HSE06 run on CaBi2O4 [C2/m], Pb on Bi's site (remark: further charges may be stable) finished: (−1/+1) charge transition level above the VBM = 0.97 eV, (−1/+1) charge transition level below the CBM = 1.94 eV
DD-RSH-CAM run on ordered Mg0.5Hg0.25Cd0.25Se [I-42m, #121], Hg vacancy (VHg) (remark: further charges may be stable) finished: (+2/+4) charge transition level above the VBM = 0.14 eV, (+2/+4) charge transition level below the CBM = 2.44 eV, (0/+2) charge transition level above the VBM = 1.06 eV, (0/+2) charge transition level below the CBM = 1.52 eV, (−2/0) charge transition level above the VBM = 1.27 eV, (−2/0) charge transition level below the CBM = 1.31 eV
r2SCAN with HSE06 band edges run on ordered Ge0.5Si0.5S2 [I-4, #82], Mn substituting for Ge (MnGe) finished: (0/+1) charge transition level above the VBM = 0.76 eV, (0/+1) charge transition level below the CBM = 2.82 eV, (−1/0) charge transition level above the VBM = 1.47 eV, (−1/0) charge transition level below the CBM = 2.11 eV, (−2/−1) charge transition level above the VBM = 2.54 eV, (−2/−1) charge transition level below the CBM = 1.04 eV
HSE06 run on calcium fluoride [Fm-3m, #225], calcium divacancy (VCa–VCa) (remark: the host may rearrange around v_Ca–v_Ca(-2); v_Ca–v_Ca(-3) may not be converged) finished: (−3/−2) charge transition level above the VBM = 3.54 eV, (−3/−2) charge transition level below the CBM = 5.92 eV
HSE06 run on antiperovskite Na3OCl, F substituting for O (FO) (remark: further charges may be stable) finished: (0/+1) charge transition level above the VBM = 3.56 eV, (0/+1) charge transition level below the CBM = 0.03 eV
HSE06 run on Ga2GeSe [I-42d, #122], Ga vacancy (VGa) finished: (−1/+1) charge transition level above the VBM = 0.36 eV, (−1/+1) charge transition level below the CBM = 0.84 eV
HSE06 run on m-zirconium dioxide, Ta substituting for Zr (TaZr) (remark: further charges may be stable) finished: (0/+1) charge transition level above the VBM = 4.57 eV, (0/+1) charge transition level below the CBM = 0.69 eV
HSE06 run on tetragonal sodium tetrahydroborate [P42/nmc, #137], Li interstitial defect (Li_i) (remark: further charges may be stable) finished: (0/+1) charge transition level above the VBM = 6.35 eV, (0/+1) charge transition level below the CBM = 1.27 eV